Computed values

Formula & Space group & System & Method & Remark & Result & expt. \\
\hline
In2 Pd8 S1 & P4/mmm & - & r2SCAN & - & bulk resistivity at room temperature 27.0 micro-ohm cm & - \\
Cu1 In3 P2 S2 & P4̄m2 & - & HSE06 & - & computed minimum direct energy gap 1.078 eV; harmonic mean of the directional hole effective masses 0.385 m0; arithmetic mean of the Voigt and Reuss shear moduli 30.77 GPa; Young's modulus (Voigt–Reuss–Hill average) 80.19 GPa; single-crystal elastic constant C11 122.1 GPa; single-crystal elastic constant C12 31.68 GPa & - \\
1T-PtS₂ & - & - & HSE06 & it relaxed far from the starting structure & computed energy gap 2.34 eV & band gap = 0.95 eV (layer-type structure) \\
C3 N6 Y2 & R3̄c & native N interstitial, at the chemical potentials of the host's decomposition phases & r²SCAN with HSE06 band edges & further charges may be stable & midgap formation energy 3.45 eV & - \\
(112̄3)-oriented Ba3 Cr2 S6 surface & R3̄c & - & r2SCAN & may be polar & surface energy σ 0.66 J m-2 & - \\
Br1 Cl1 Rh2 S2 & Cm & - & r²SCAN+rVV10 & - & E_hull 27 meV per atom; cohesion energy 4.11 eV atom⁻¹; volumetric mass density 5.24 g/cm³ & - \\
YPdGa2 & Cmcm & - & r2SCAN & - & root mean square electron velocity on the Fermi surface 0.61 ×10⁶ m/s; logarithmic average phonon frequency ω_log 14 meV; ħω̄_2 16 meV; Eliashberg function moment 2∫ω α²F(ω) dω 92 meV²; median phonon energy weighted by α²F(ω)/ω 14 meV; maximum phonon energy 29 meV & - \\
Al1 Cu1 Ni1 & Cmcm & - & r2SCAN & - & hyperbolic window width 0.00 eV; average interband dielectric loss factor ε″ over the 800–2500 nm band 30 & - \\
TiAl2 on SiGe(001) & - & - & r2SCAN & - & interfacial energy γ 0.94 J m-2 & - \\
ordered CaIn₀.₂Ga₀.₈ & P4/mmm & - & r2SCAN & - & G 27.8 GPa; modulus of elasticity 68.0 GPa; Poisson's ratio (μ) 0.22; volumetric mass density 3.93 g/cm³; K 41.0 GPa; universal anisotropy factor AU 1.9 & - \\
Ag1 Al4 Au4 Sr2 Zn1 & C2/m & pressure: 1 GPa & r2SCAN & - & lowest ω_opt(Γ) (< 0 if imaginary) 46.66 cm-1 & - \\
Co8 Hf1 Zn3 & P3m1 & - & r2SCAN & - & occupation n_5d per Hf atom 3.5; normalized first moment of the occupied Hf 5d projected density of states about EF -2.88 eV; occupation n_3d per Co atom 7.8; normalized first moment of the occupied Co 3d projected density of states about EF -2.80 eV; occupation n_3d per Zn atom 10; normalized first moment of the occupied Zn 3d projected density of states about EF -7.43 eV & - \\
S3 Sn1 Ti1 & Pnma & - & r²SCAN+rVV10 & - & elastic constant C11 43.6 GPa; elastic constant C12 24.6 GPa; elastic constant C13 23.6 GPa; elastic constant C22 119 GPa; elastic constant C23 15.9 GPa; elastic constant C33 51.6 GPa & - \\
trigonal SnSe₂(0001)/trigonal ThCu₂P₂(0001) junction & - & - & r²SCAN+rVV10 & - & work of separation per unit area 0.929 J m-2; shortest distance across the interface 2.42 angstrom; interface dipole 0.814 eV & - \\
Fe3(PO4)(OH)6·3H2O & R3m & bands: r2scan & r2SCAN & - & energy width W of the d bands nearest the Fermi level 4.36 eV; largest hopping integral in the frontier d bands 0.434 eV; frontier d-level spread 2.88 eV & - \\
Ir1 Sc3 Zn1 & Cmcm & - & r2SCAN & - & interband ε2 at 3 eV 8.6; interband ε2 at 5 eV 11 & - \\
(0 0 1)-oriented I1 Pd1 Te1 surface & P4₂/mmc & 5.6 Å thick film & WC & doubtful: it includes the strain energy of another functional's geometry & surface energy σ 0.25 J m-2 & - \\
Pb1 Se2 Te2 Zn3 & Cm & - & PBEsol & doubtful & mean electronic dielectric constant ε∞ 9.516; static refractive index n(0) averaged over directions 3.085 & - \\
MgZn3 & R-3m & - & r2SCAN & - & zinc 3d density of states at the Fermi energy per eV per zinc atom 0.006 & - \\
ZrCu2Ga & P63/mmc & - & PBEsol & without LO-TO splitting & highest-frequency Γ mode without LO–TO splitting 231 cm-1 & - \\
Hf2Nb2WC5 & R-3m & - & PET-OMAD-S (machine-learned potential) & - & V/N 11.3 Å³ per atom & - \\
tetragonal LaOF & - & native O interstitial, at the defect's most favorable μ limit & r²SCAN with HSE06 band edges & further charges may be stable & formation energy at the VBM for charge state +2 0.20 eV; formation energy at the VBM for charge state +1 1.19 eV; formation energy at the VBM for charge state 0 2.14 eV & - \\
B1 K1 S3 & P2₁/c & - & r²SCAN shifted to the HSE06 gap & - & RI at 589 nm (vibration direction 3° from a) 1.96; refractive index for 589 nm light polarised parallel to the b-axis 2.01; RI at 589 nm (close to the ab-plane normal) 2.27 & - \\
F5 Ge1 Sb1 & P1 & - & r²SCAN+rVV10 and r²SCAN & - & wavenumber ν̃ of the most intense IR line 506 cm-1; integrated molar absorption coefficient of the strongest IR band 505 km/mol; total IR intensity 2643 km/mol; largest ωLO among the polar modes 613 cm-1 & - \\